## PuLa2Na3Te6 (space group C2/m, no. 12)
r²SCAN+rVV10 results
energy above hull: 0.0 meV/atom
cohesive energy: 4.10 eV/atom
density: 5.59 g/cm³
formation energy with spin-orbit coupling: -1.538 eV/atom

## AgNaCs2F6 (space group Fm-3m, no. 225)
r²SCAN results
mean phonon frequency (Cs): 73 cm-1
mean phonon frequency (Na): 180 cm-1
mean phonon frequency (Ag): 191 cm-1
mean phonon frequency (F): 233 cm-1

## Al3Pd2Yb (space group P6/mmm, no. 191)
r²SCAN results
field gradient Vzz (Pd): 4.66 ×10²¹ V/m²
field gradient's asymmetry (Pd): 0.70
quadrupole coupling size (Pd): 74.3 MHz
highest NQR line (Pd): 20.7 MHz

## Sn2GaSc6 (space group P-62m, no. 189)
r²SCAN results
states at the Fermi level per eV per atom of its element (Sc 3d): 0.60
states at the Fermi level per eV per atom of its element (Ga 4s): 0.009
states at the Fermi level per eV per atom of its element (Ga 4p): 0.087
states at the Fermi level per eV per atom of its element (Sn 5s): 0.005
states at the Fermi level per eV per atom of its element (Sn 5p): 0.11